First-principles data

C12H10Cl2Cu2N2 (space group P2_1/c)
functional: r²SCAN+rVV10
mean Bader basin volume (N): 12.9 Å³
mean Bader basin volume (H): 5.9 Å³
mean Bader basin volume (Cu): 13.7 Å³
mean Bader basin volume (C): 10.0 Å³
mean Bader basin volume (Cl): 27.7 Å³

HfCuGe (hafnium copper germanide) (space group P6_3/mmc)
functional: r²SCAN
mean Bader basin volume (Hf): 14.2 Å³
mean Bader basin volume (Cu): 14.1 Å³
mean Bader basin volume (Ge): 19.2 Å³

C14H20CoSi2 (space group P21)
functional: r²SCAN+rVV10
mean Bader basin volume (Co): 10.9 Å³
mean Bader basin volume (Si): 9.0 Å³
mean Bader basin volume (C): 12.3 Å³
mean Bader basin volume (H): 7.1 Å³

BaCa2F6 (space group C2/m)
functional: r²SCAN
mean Bader basin volume (Ba): 25.4 Å³
mean Bader basin volume (Ca): 12.2 Å³
mean Bader basin volume (F): 18.2 Å³

Cs3In5Ga4 (space group I-4m2)
functional: r²SCAN
mean Bader basin volume (Cs): 37.4 Å³
mean Bader basin volume (In): 30.5 Å³
mean Bader basin volume (Ga): 27.6 Å³

Ruddlesden–Popper Br7Cs3Pb2
functional: r²SCAN+rVV10
mean Bader basin volume (Cs): 42.9 Å³
mean Bader basin volume (Pb): 23.7 Å³
mean Bader basin volume (Br): 43.7 Å³

Ba3ZrSn2O9 (space group P-3m1)
functional: r²SCAN
mean Bader basin volume (Ba): 21.9 Å³
mean Bader basin volume (Zr): 9.8 Å³
mean Bader basin volume (Sn): 9.6 Å³
mean Bader basin volume (O): 13.4 Å³

Mn3Sn5Br16 (manganese tin bromide) (space group Cm)
functional: r²SCAN+U+rVV10
mean Bader basin volume (Mn): 12.5 Å³
mean Bader basin volume (Sn): 23.7 Å³
mean Bader basin volume (Br): 37.9 Å³